Compound & Symmetry & Theory & Density of states N(E) averaged over approximately E$_F$ ± 0.2 eV [states/eV per atom] \\
\hline
AlPtF$_6$ & No. 12 & vdW-DF3-opt2 & 0.681 \\